First-principles data

barium calcium sulfide (Ba3CaS4) [Pm-3m] was studied in r2SCAN meta-GGA, where its energy relative to the P4/mmm ordering equals 17.85 meV per atom.
the Sc-Ru-Pd compound Sc4Ru3Pd [I4_1/amd] was studied in DFT (PBEsol) (remark: doubtful), where its energy relative to the P4/mmm ordering equals 0.438 meV per atom.